Computed values

r²SCAN+rVV10 shifted to the HSE06 gap run on bismuth trichloride [P-31m] finished: n∞ = 2.06, high-frequency dielectric constant ε∞ = 4.26, 589 nm refractive index = 2.15, optical birefringence (λ → ∞) = 0.063, birefringence value (Δn) at λ = 589 nm = 0.072, Abbe number Vd = 18
r²SCAN+rVV10 run on Cs2TlIrCl6 [Fm-3m] finished: highest Cl NQR frequency = 19.5 MHz